First-principles data

[HSE06 + spin-orbit coupling] CuMgLaP2 (P3m1): σaa/τ at zero doping and T = 600 K = 0.00046 ×10¹⁸ per Ω m s, σaa/τ at zero doping and T = 900 K = 0.026 ×10¹⁸ per Ω m s, undoped conductivity σ along lattice vector c divided by scattering time τ at 600 K = 0.00027 ×10¹⁸ per Ω m s, undoped conductivity σ along lattice vector c divided by scattering time τ at 900 K = 0.014 ×10¹⁸ per Ω m s
[r2SCAN+U + spin-orbit coupling] O1-NiO2 (P-3m1) (remark: The undoped crystal's own electrons and holes change the coefficient by 10 μV/K or more up to 10¹⁸ per cm³ at 900 K, and the second set's often at heavier doping and lower temperature too. Those values hang on the gap, and on giving electrons and holes the same relaxation time. HSE06 gives these bands a gap of 2.48 eV): σaa/τ at zero doping and T = 900 K = 0.0043 ×10¹⁸ per Ω m s, undoped conductivity σ along lattice vector c divided by scattering time τ at 900 K = 0.0028 ×10¹⁸ per Ω m s